Calculated properties

ScGaCr2O6 [R3]
functional: r2SCAN+U
√⟨u²⟩ per Cartesian component for Sc at 0 K: 0.039 Å
√⟨u²⟩ per Cartesian component for Ga at 0 K: 0.035 Å
√⟨u²⟩ per Cartesian component for Cr at 0 K: 0.035 Å
√⟨u²⟩ per Cartesian component for O at 0 K: 0.051 Å

ErMo5 [P4/mmm]
functional: r²SCAN
heat of formation: 0.22 eV atom⁻¹

V4WS8 [P63/mmc]
functional: r²SCAN
N(EF): 0.070 per eV per atom

Si3Ge (112) [diamond structure (110)] with a Bi2Sn2O7 (110) overlayer
functional: r2SCAN+rVV10
work of separation per unit area: 1.43 J m⁻²
d_min (film–substrate): 1.63 Å
interfacial dipole: -0.0353 eV

Ti2Pd3 in contact with GaAs (110)
functional: r2SCAN with HSE06 band edges
remark: this method failed its lab check
Schottky barrier height for electrons: 0.50 eV
Schottky barrier height for holes: 0.72 eV

Al2TiCl8 [P21/c]
functional: r2SCAN+U+rVV10
T_MFA: 4.0 K
Curie–Weiss θ: -4.0 K

PdAuSnSb [P3m1]
functional: HSE
computed E_gap: 0.00 eV

Hf2SnS4Se2 [Cm]
functional: HSE06+D3(BJ)
wavenumber of the lowest-lying optical phonon at the Brillouin zone centre (negative if imaginary): 50.97 cm^-1

RbGeH3 [P21/m]
functional: HISS
orientationally averaged effective hole mass (harmonic average): 1.018 m0
polycrystalline shear modulus in the Voigt-Reuss-Hill approximation: 6.52 GPa
isotropic Young's modulus in the Voigt–Reuss–Hill (VRH) scheme: 16.34 GPa
highest zone-center phonon frequency of the computed cell: 1855 cm^-1
polycrystalline Poisson's ratio ν (Hill average): 0.254
isotropic aggregate VP: 2.647 km s⁻¹

CuAgIn2Te4 [Pm]
functional: r²SCAN
volume: 32.3 Å3/atom

LiHgI [Cmcm]
functional: HSE
computed E_gap: 1.75 eV

BaCdGeS4 [Fdd2]
functional: r2SCAN+SOC
r²SCAN energy gap with spin-orbit interaction: 3.05 eV
measured: band gap = 2.58 eV (orthorhombic)

BaTe2 (101) with a Bi2O2Te (112) overlayer
functional: r2SCAN+rVV10
work of separation per unit area: 0.78 J m⁻²
d_min (film–substrate): 2.64 Å

m-HfO2, Ca-H pair (Ca_Hf–H_i)
functional: r²SCAN
remark: the host may rearrange around Ca_Hf–H_i(+1)
E(-1/+1) - E_VBM: 0.07 eV

Y4ZnIn3 [P4/mmm]
functional: r²SCAN
C11: 90.3 GPa
C12: 46.9 GPa
C13: 53.4 GPa
C33: 86.0 GPa
C44: 52.8 GPa
C66: 54.2 GPa

ordered Hg0.5Cd0.5S [R3m], n-type carriers
functional: r2SCAN+SOC
remark: The undoped crystal's own electrons and holes change the coefficient by 10 μV/K or more up to 10¹⁸ per cm³ at 900 K, and the second set's often at heavier doping and lower temperature too. Those values hang on the gap, and on giving electrons and holes the same relaxation time. r2SCAN usually makes a gap too narrow. HSE06 gives these bands a gap of 1.11 eV
maximum PF/τ at 300 K: 1.0 ×10¹⁰ W/(m K² s)
maximum PF/τ at 600 K: 2.8 ×10¹⁰ W/(m K² s)
maximum PF/τ at 900 K: 5.3 ×10¹⁰ W/(m K² s)

NiPt5(001) slab [Cmmm], outermost layer NiPt2, subsurface 3 Pt and, on the other side, outermost layer 3 Pt, subsurface NiPt2
functional: r²SCAN
average surface energy: 2.17 J m⁻²
average of the principal surface stresses (mean of both faces, tension positive): 2.8 N/m

AgCrZrS4 [Imma], absolute temperature 600 K
functional: r²SCAN
lattice component of thermal conductivity (κl): 1.2 W/(m K)
phonon thermal conductivity of the isotopically pure crystal: 1.2 W/(m K)
lattice thermal conductivity including grain-boundary scattering (100 nm grains): 1.0 W/(m K)
phonon thermal diffusivity: 0.62 mm²/s
volumetric specific heat at constant volume: 1.96 MJ/(m³ K)
specific-heat-weighted anharmonic phonon linewidth in percent of frequency: 7.2

Ba3Sc2O7 [I4/mmm]
functional: r²SCAN
remark: the magnetic order is undecided
net magnetization: 0.17 μB per atom

Al3BP4 [Amm2]
functional: DFT-LDA
remark: doubtful: it includes the strain energy of another functional's geometry
heat of formation: -0.37 eV atom⁻¹

Cs3TlCl6 [P21/c]
functional: r2SCAN+rVV10
zz component of the Tl electric-field-gradient tensor in its principal axis system: 3.25 ×10²¹ V/m²
EFG asymmetry parameter η at the Tl site: 0.18

HgPbS2 [P-4m2], at 2 GPa
functional: PET-OMAD-S (machine-learned potential)
remark: without LO-TO splitting
highest phonon wavenumber at q = 0 (without LO–TO splitting): 261 cm^-1

Rb2CdO2 [Ibam]
functional: AM05
volume: 21.6 Å3/atom

La4CuZn [P4/mmm]
functional: HSE
computed E_gap: 0.00 eV